Calculated properties

* AlCu$_{3}$Ga$_{2}$O$_{6}$ (space group C2/m, monoclinic): PBEsol average distance from Ga to its 6 nearest neighbors 1.990 angstrom, average distance from Al to its 6 nearest neighbors 1.917 angstrom